At the r2SCAN level, Sc2CaSnO6 [R3] shows a unit cell volume (hexagonal axes, Z = 3) of 373.0 Å³.
According to r2SCAN, LaCuSi [P-6m2] has a unit cell volume of 64.38 Å³ and a number of formula units Z of 1.
At the r2SCAN level, IrMoVTa [#216] shows a unit cell volume (16 atoms) of 243.2 Å³.
According to r2SCAN, LiCsTeCl₆ [#149] has a unit cell volume of 302.4 Å³, a number of atoms in the cell of 9 and a volume per atom of 33.60 Å³.